Calculated properties

We ran r²SCAN+rVV10 on the (100) surface of BaSm2S4 in Pnma (ending in Ba over S) and found that its out-of-plane displacement of outer barium atoms (positive away from the slab centre) is -0.31 Å.
We ran r2SCAN on SrPt2B2C in I4/mmm and found that its 5d-projected electron count per Pt site in the occupied bands is 8.9, its occupied Pt 5d band center relative to the Fermi level is -4.20 eV, its 2p-projected electron count per B site in the occupied bands is 2.5, its occupied B 2p band center relative to the Fermi level is -5.32 eV, its 2p-projected electron count per C site in the occupied bands is 3.6 and its occupied C 2p band center relative to the Fermi level is -3.86 eV.
We ran PBEsol on Fe7Al2 in P-3m1 and found that its bulk resistivity at room temperature is 26.0 uOhm cm.
When C9H13N3O in P-1 is calculated with HSE06, the theoretical band gap is 4.17 eV.
When Rb5IO6 in C2/m is calculated with HSE06, the theoretical smallest direct band-gap energy Eg,dir is 3.21 eV, the theoretical band gap in the presence of spin-orbit coupling is 3.20 eV and the theoretical spin-orbit-corrected direct band-gap energy is 3.21 eV.
We ran r2SCAN on Cu3ZnGe in P-1 and found that its ratio of absorption cross-section to particle volume for a small sphere suspended in water at wavelengths of 400 to 700 nm is 16 μm²/μm³ and its ratio of absorption cross-section to particle volume for a small sphere suspended in water at wavelengths of 700 to 1350 nm is 2.9 μm²/μm³.
When Ce4O3Cl4 in Pmm2 is calculated with r²SCAN+U, the μ_0M_s is 0.10 T.
When TlCo(SO4)2 in C2/m is calculated with HSE06, the maximum absolute site-projected moment within Co spheres is 3.15 μ_B.
When a substitutional Li impurity at the Sr site in Sr3Ga3SbSi2O14 in P321 is calculated with r²SCAN with HSE06 band edges (remark: further charges may be stable), the no. of unpaired e⁻ (charge 0) is 1 and the no. of unpaired e⁻ (charge -1) is 0.00.
When Hf8Co3Pd in C222 is calculated with r2SCAN, the distance between the nearest hafnium and cobalt atoms is 2.64 Å and the distance between the nearest hafnium and palladium atoms is 2.73 Å.
We ran RPBE on the NiSn (10-10) surface in P63/mmc and found that its Ead of H using RPBE is -0.37 eV, its Ead of Cl using RPBE is -0.68 eV and its ΔE_H* − ΔE_Cl* (RPBE) is 0.31 eV.
When MgVNi2 in P4/mmm is calculated with r2SCAN, the atomic volume is 13.3 A^3/atom.
When VWCr14 in Cmmm is calculated with r²SCAN + SOC, the magneto-crystalline anisotropy energy density K_MCA is 0.45 MJ/m³ and the MAE is 0.040 meV per magnetic atom.
We ran r²SCAN with HSE06 band edges on a substitutional N impurity at the O site in Ca11Al14O32 in C2 (Wyckoff 4c, x = 0.15, y = 0.55, z = 0.44, in the chemical potential limit that most favors the defect) and found that its formation energy at the VBM for charge state +1 is 1.75 eV, its formation energy at the VBM for charge state 0 is 2.52 eV and its formation energy at the VBM for charge state -1 is 4.97 eV.
We ran r²SCAN+DMFT at 600 K with a fixed double counting, paramagnetic on TiMn2 in R-3m (double counting: fixed, bands: r2scan, kelvin: 600) and found that its DMFT gap in the paramagnetic phase is 0.0 eV, its long-time μ_loc (DMFT) is 0.67 μ_B and its instantaneous local moment (DFT+DMFT) is 2.12 μ_B.
When Ca2Ni in C2/m is calculated with r²SCAN+rVV10, the mass density is 2.69 g/cc.